crystal; space group; method; conventional cell volume [Å³]; number of formula units Z
Dy2Mn6P5; I4/mmm; PBE; 365.6; 2